Calculations on Au3F8 (P2_1/c, #14) with r²SCAN+rVV10 yield an effective mass of holes at 11° to the c-axis of 15 m_0, a mh* along b of 18 m_0 and a hole effective mass at 11 degrees from the direction perpendicular to the bc plane of 44 m_0.